First-principles data

When Mn2Pd9Ga (P4/mmm) is calculated with r²SCAN+SOC, the bound on the energy product is 82 kJ/m³ and the spin magnetisation is 0.64 T.